PaCo₂TlO₆ (Cmcm, #63) | HSE06 hybrid DFT | computed band-gap energy 3.32 eV
CuPd₃Hf₈ (P4/mmm, #123) | r2SCAN meta-GGA | average Bader volume per Hf atom 17.4 Å³ | average Bader volume per Pd atom 22.2 Å³ | average Bader volume per Cu atom 19.0 Å³
AlIn₂Zr₆ (P6̄2m, #189) | r2SCAN meta-GGA | shortest Zr–Al bond length 2.79 angstrom | shortest Zr–In bond length 3.00 angstrom
ZnSb2Te (R3m) | HSE06+D3(BJ) | electron effective mass 0.19 m_e
Co3GaAl3 (R-3m) | r2SCAN+DMFT at 600 K with a fixed double counting, paramagnetic, from the conductivity under 0.5 eV | DMFT plasma energy from the partial conductivity sum rule with a cutoff of 0.5 eV 4.72 eV
Zr₄EuCa₃O₁₂ (Pm, #6) | r2SCAN meta-GGA | n-type DOS effective mass 0.64 m_e | NC (300 K) 1.3e+19 cm⁻³ | separation between the lowest conduction band and the next one of the same spin 0.04 eV | separation between Ec↑ and Ec↓ 0.08 eV | valence-band density-of-states effective mass 38 m_e | NV (300 K) 5.9e+21 cm⁻³
Mo₃ZrNa₂O₁₂ (C2/c, #15) | r2SCAN shifted to the HSE06 gap | long-wavelength refractive index 2.12 | electronic contribution to the dielectric constant 4.51 | refractive index at 589 nm 2.19 | birefringence in the long-wavelength limit 0.079 | birefringence value (Δn) at λ = 589 nm 0.087 | reciprocal dispersive power 24
Al₂Zn₂PN₅ (Cmc2₁, #36) | r2SCAN+rVV10 | magnetic moment 0.00 μ_B/atom
α-Fe2O3 (R-3c) | r2SCAN+U, with HSE06's ε∞ | highest zone-centre vibrational frequency including the LO shift 683 cm-1 | birefringence Δn at zero frequency 0.588
Ti₃WP₆O₂₄ (R3, #146), fluorine at the oxygen position, Wyckoff site 9b, x = 0.02, y = 0.82, z = 0.05, growth conditions minimizing the defect formation energy | r2SCAN with HSE06 band edges (remark: further charges may be stable) | defect formation energy with EF halfway between the VBM and CBM -0.10 eV
Ra2Ca(BO3)2 (C2/m) | HSE06 hybrid DFT | computed smallest valence-to-conduction band separation at the same k-point 5.81 eV | computed Eg^SOC 5.80 eV | computed smallest direct gap including spin–orbit coupling (SOC) 5.82 eV
Ga₅In₃P₂As₆ (Cm, #8), bismuth at the arsenic position (site 2 of 6), 1-in-18 replacement | DFT (PBEsol) | substitution energy 0.94 eV
ZnCuRuSr (R3m, #160) | DFT (PBEsol) (remark: without LO-TO splitting) | top zone-centre optical mode 258 cm-1
Rh₅La₂Sb₂ (P4/mmm, #123) | r2SCAN meta-GGA | Sb 5s PDOS per atom integrated over occupied states 1.4 | barycentre of the filled part of the Sb 5s band referenced to the Fermi energy -10.61 eV | Sb 5p PDOS per atom integrated over occupied states 3.3 | barycentre of the filled part of the Sb 5p band referenced to the Fermi energy -4.17 eV
MgPt2In (I4/mmm) | r2SCAN meta-GGA | density 13.33 g/cm3 | mean nearest-neighbour distance 2.816 angstrom | unit-cell edge length a 4.181 angstrom | c-axis lattice parameter 7.545 angstrom | In-site bond length averaged over the 12 nearest neighbours 2.863 angstrom
NiCu₄Ge₂S₇ (C2, #5) | r2SCAN meta-GGA | g(EF) 0.046 per eV per atom
HfLa₂O₅ (Cmcm, #63) | r2SCAN meta-GGA | first moment of the normalized lanthanum partial phonon density of states 149 cm-1 | first moment of the normalized hafnium partial phonon density of states 152 cm-1 | first moment of the normalized oxygen partial phonon density of states 377 cm-1
P-62m TaN(11-20) on Fm-3m MgO(100) | r2SCAN+rVV10 | smallest cross-interface atomic separation 2.07 angstrom
CsPbPuS3 (P21/m) | r2SCAN+rVV10 shifted to the HSE06 gap | refractive index n at 12° from [100] (λ = 589 nm) 2.33 | RI at 589 nm (12° from the c axis) 2.53 | index of refraction along b at a wavelength of 589 nm 2.58
Hf2SnS5Se (P3m1) | r2SCAN+D3(BJ) | atomic volume 22.9 Å3/atom
Rb2Ge3Br8 (C2/m) | r2SCAN+rVV10 | E_above_hull 61 meV/atom | cohesive energy per atom 2.96 eV/atom | density 3.77 g/cm3
Al₂BaO₄ (Pnma, #62) | r2SCAN meta-GGA | energy spacing of the two uppermost valence bands 0.00 eV
amorphous Ti57Te43 oxide | r2SCAN+rVV10 (remark: a learned potential made the glass) | density 4.699 g/cm3 | E 72.785 GPa | avg. CN of cations 4.845 | mean bond length 1.936 angstrom | formation energy per atom (E_form) -2.342 eV/atom
(Ta₂O₅)₀.₄₁₈(HfO₂)₀.₅₈₂ glass | r2SCAN+rVV10 (remark: a learned potential made the glass) | density 8.14 g/cm3
Sn₂CuFe₂ (Pmma, #51) | r2SCAN meta-GGA | maximum atomic magnetic moment μ_max 2.59 Bohr magnetons | magnetization 0.00 T | magnitude of the spin polarization at the Fermi level 0.00 % | min(E_non-FM) − EFM -17 meV per magnetic atom
WSnCu₆S₈ (F4̄3m, #216), copper on the tin site | HSE06 hybrid DFT (remark: further charges may be stable) | trap level Et − Ev (-/2-) 1.24 eV | trap depth Ec − Et (-/2-) 0.37 eV
Fe2Pt3Pd2 (C2/m), spins parallel | AM05 | magnetic moment 1.03 μ_B/atom
GaAgTi₂ (P4/mmm, #123) | r2SCAN meta-GGA | plasma frequency 3.41 eV | rms Fermi velocity ⟨v_F²⟩^(1/2) 3.28 ×10⁵ m/s | ρ0 × λ 15.3 ×10⁻¹⁶ Ω m² | plasma frequency along the direction where it is lowest 2.80 eV | plasma frequency along the direction where it is highest 3.67 eV | electrical resistivity times electron mean free path (ρ·λ) for transport along the best axis 13.5 ×10⁻¹⁶ Ω m²
ordered Zr₃In₀.₂₅Al₀.₇₅ (P4/mmm, #123) | r2SCAN meta-GGA | resistivity–mean free path product along the worst axis 18.2 ×10⁻¹⁶ Ω m²
β-MgSO₄, nitrogen at the oxygen position, Wyckoff 4c, x = 0.35, y = 0.25, z = 0.46, in the chemical potential limit that most favors the defect | r2SCAN with HSE06 band edges | formation energy E_f of the defect with charge +1 for a Fermi level at the top of the valence band 2.27 eV | formation energy E_f of the defect with charge 0 for a Fermi level at the top of the valence band 3.42 eV | formation energy E_f of the defect with charge -1 for a Fermi level at the top of the valence band 6.45 eV
MnZrAs₂O₈ (I4̄m2, #119) | r2SCAN+U | atomic volume 11.8 Å3/atom
Zn₆S₅Se (C2/m, #12) | BEEF-vdW | atomic volume 17.5 Å3/atom